When MgYPt4 (F-43m, No. 216) is calculated with DFT-r2SCAN, the unit cell volume (24 atoms) is 429.4 Å³.

We ran r2SCAN+SOC on LaRuIrB2 (I-4m2, No. 119) and found that its unit cell volume is 158.0 Å³, its number of formula units Z is 2 and its volume per atom is 15.80 Å³.

When TeMoO6 (P4/mbm, No. 127) is calculated with PET-OMat-S (machine-learned potential), the unit cell volume (16 atoms) is 214.5 Å³ and the volume per atom is 13.41 Å³.

We ran DFT-r2SCAN on La2MgIr3Ga4 (P-4m2, No. 115) and found that its unit cell volume (10 atoms) is 195.8 Å³.

When LiAgO (F-43m, No. 216) is calculated with DFT-r2SCAN, the unit cell volume is 152.6 Å³ and the number of formula units Z is 4.

When V5Ga4 (I4/mmm, No. 139) is calculated with DFT-PBEsol, the unit cell volume is 246.7 Å³ and the number of atoms in the cell is 18.

We ran DFT-PBEsol on V2AuC (R3m, No. 160) and found that its unit cell volume (hexagonal axes) is 145.4 Å³ and its number of formula units Z is 3.

When Sc2B2AlN5 (R3m, No. 160) is calculated with MACE-MPA-0 (machine-learned potential), the unit cell volume (hexagonal axes) is 265.6 Å³, the number of formula units Z is 3 and the volume per atom is 8.853 Å³.